La₄Pd₂N (C2/m, No. 12) by r²SCAN => DOS at EF 0.68 per eV per atom
V₂MnGe (Ama2, No. 40) by r²SCAN => DOS at EF 0.41 per eV per atom